First-principles data

Pb2B2O5 (P1) | DFT-r2SCAN (remark: signs depend on the cell's orientation) | piezoelectric stress constant (e31) -0.17 C m⁻² | piezoelectric stress constant (e32) -0.27 C m⁻² | piezoelectric stress constant (e33) -0.02 C m⁻² | piezoelectric stress constant (e34) 0.25 C m⁻² | piezoelectric stress constant (e35) -0.07 C m⁻² | piezoelectric stress constant (e36) 0.03 C m⁻²